First-principles data

| crystal | space group | functional | V$_{zz}$ at the Y nucleus [×10²¹ V/m²] | electric field gradient asymmetry η at the yttrium nucleus | V$_{zz}$ at the Rh nucleus [×10²¹ V/m²] | electric field gradient asymmetry η at the rhodium nucleus |
|---|---|---|---|---|---|---|
| yttrium rhodium platinum germanide (Y$_2$RhPt$_3$Ge$_4$) | P$\bar{4}$m2, tetragonal | r2SCAN | 3.52 | 0.10 | -4.09 | 0.00 |